Computed values

crystal, space group, system, theory, remark, result, experimental value
Tl31Bi(P2O7)8, P1, -, r2SCAN meta-GGA, -, atomic volume 17 Å3/atom, -
alpha-CuInSe2, -, on the HSE06 structure, r2SCAN with spin-orbit coupling, -, calculated band gap 0.0 eV, band gap 1.01 eV
grumiplucite (Bi2HgS4), -, n-type carriers, r2SCAN+SOC, "The undoped crystal's own electrons and holes change the coefficient by 10 μV/K or more up to 10¹⁸ per cm³ at 900 K, and the second set's often at heavier doping and lower temperature too. Those values hang on the gap, and on giving electrons and holes the same relaxation time. r2SCAN usually makes a gap too narrow. HSE06 gives these bands a gap of 1.35 eV", thermopower S with 1e+18 carriers/cm³ at 900 K -529 uV/K; thermopower S with 1e+19 carriers/cm³ at 900 K -352 uV/K; thermopower S with 1e+20 carriers/cm³ at 900 K -177 uV/K; thermopower S with 1e+21 carriers/cm³ at 900 K -48 uV/K, -
SeS, P1, -, r2SCAN+rVV10 and r2SCAN, -, strongest IR peak position 201 cm-1; intensity of the strongest infrared line 16.4 km/mol; total IR intensity 43.4 km/mol; highest LO frequency of the IR-active modes 436 cm-1, -
Ti5Ru6, Immm, -1% biaxial strain in the (100) plane, WC, -, calculated band gap 0.0 eV, -
Ba6RhPtAg, P-31c, -, r2SCAN meta-GGA, -, "unscreened plasma frequency 1.91 eV; rms Fermi velocity ⟨v_F²⟩^(1/2) 3.44 ×10⁵ m/s; ρ_0λ product 50.0 ×10⁻¹⁶ Ω m²; ω_p,min 1.67 eV; plasma frequency along the direction where it is highest 2.01 eV; resistivity–mean free path product along the best axis 46.2 ×10⁻¹⁶ Ω m²", -
InAlSb2, I-42d, n-type carriers, r2SCAN+SOC, "The undoped crystal's own electrons and holes change the coefficient by 10 μV/K or more up to 10¹⁸ per cm³ at 900 K, and the second set's often at heavier doping and lower temperature too. Those values hang on the gap, and on giving electrons and holes the same relaxation time. r2SCAN usually makes a gap too narrow. HSE06 gives these bands a gap of 1.15 eV", thermopower S with 1e+18 carriers/cm³ at 300 K -302 uV/K; thermopower S with 1e+19 carriers/cm³ at 300 K -202 uV/K; thermopower S with 1e+20 carriers/cm³ at 300 K -90 uV/K; thermopower S with 1e+21 carriers/cm³ at 300 K -39 uV/K, -
Zr3Pt4, R-3, -, r2SCAN meta-GGA, -, atomic volume 18 Å3/atom, -
Ba2InO3F, P4/nmm, -, r2SCAN meta-GGA, -, E_hull 0.0 meV atom⁻¹; cohesive energy 5.08 eV atom⁻¹; crystal density 6.24 g/cm^3, -
Ni5Pt6As, Immm, -, r2SCAN meta-GGA, -, closest Ni–Pt contact distance 2.57 Å; closest Pt–As contact distance 2.63 Å, -
Sc2ZrPd3, Cmmm, -, r2SCAN meta-GGA, -, reflectivity at 450 nm 23 %; reflectivity at 550 nm 45 %; reflectivity at 633 nm 62 %; reflectivity at 650 nm 63 %, -
Ni6GaAs, P4/mmm, -, r2SCAN meta-GGA, -, product of resistivity and electron mean free path along the least favourable axis 26.1 ×10⁻¹⁶ Ω m²; spin polarization P of the electric current 8 %, -
Zr2Ni9Sb, P4/mmm, -, r2SCAN meta-GGA, -, mean atoms-in-molecules (AIM) charge on Zr 1.58 e; mean atoms-in-molecules (AIM) charge on Ni -0.38 e; mean atoms-in-molecules (AIM) charge on Sb 0.25 e, -
CsRb3Mg2Pb2, Pm, -, r2SCAN meta-GGA, -, 1D u_rms(Cs) at 0 K 0.056 Å; 1D u_rms(Rb) at 0 K 0.065 Å; 1D u_rms(Mg) at 0 K 0.073 Å; 1D u_rms(Pb) at 0 K 0.046 Å, -
W3Mo5, P4mm, "Mo-site Nb (site 2 of 4), 1 in 20", r2SCAN meta-GGA, -, D(E) averaged from about 0.4 eV below to about 0.4 eV above E_F 0.515 states/eV per atom, -
Ta3SiN, Cmcm, -, "Eliashberg theory (on r2SCAN's linear response, with PBEsol's spin-orbit correction)", -, "Sommerfeld coefficient γ (r2SCAN, SOC-corrected where applicable) 5.64 mJ/(mol K²); T_c (anisotropic Eliashberg, r2SCAN, any SOC correction included) 2.2 K; electron-phonon mass enhancement parameter λ 0.55; superconducting T_c within the isotropic approximation to Eliashberg theory 2.2 K; r2SCAN pairing gap variation over the Fermi surface, with spin-orbit correction if any 39 %; clean-limit London penetration depth 71 nm", -